Simulation summary

We ran AM05 on CaMnSSe (space group R3m) (remark: not the ground state) and found that its unit cell volume (hexagonal axes, Z = 3) is 249.0 Å³. When LiBrF2 (space group R-3m) is calculated with PET-MAD-S 1.6 (machine-learned potential), the cell volume (hexagonal axes, Z = 3) is 179.3 Å³ and the volume per atom is 14.94 Å³. When TiMo3N4 (space group P-3m1) is calculated with N12, the volume of the unit cell is 77.07 Å³ and the number of formula units Z is 1. We ran rVV10 on trigonal Sn4SiS4Se6 (space group No. 156) and found that its unit cell volume is 370.3 Å³ and its number of atoms in the cell is 15.